DFT results

At the r2SCAN+rVV10 level, Tl4Np3PuTe8 (R-3m) shows a formation energy relative to the convex hull of 0.0 meV atom⁻¹, an E_coh of 4.02 eV per atom, a density ρ of 8.11 g/cm^3 and a formation energy with SOC of -0.942 eV per atom. According to r²SCAN, Fr2CO3·3H2O (P2/c) has a formation energy relative to the convex hull of 0.0 meV atom⁻¹, a density ρ of 4.56 g/cm^3 and a formation energy with SOC of -1.385 eV per atom. At the r2SCAN+rVV10 level, Na2SrPuSe4 (P2/m) shows a formation energy relative to the convex hull of 33 meV atom⁻¹, an E_coh of 4.06 eV per atom, a density ρ of 5.34 g/cm^3 and a formation energy with SOC of -1.710 eV per atom. At the r2SCAN+rVV10 level, CsBi4Te6 (C2/m) shows a formation energy relative to the convex hull of 7 meV atom⁻¹, an E_coh of 2.80 eV per atom, a density ρ of 7.07 g/cm^3 and a formation energy with SOC of -0.378 eV per atom. Measurements on CsBi4Te6 (C2/m) find a density of 7.088 g/cm³ (single crystal, 293 K, X-ray density, single-crystal X-ray diffraction).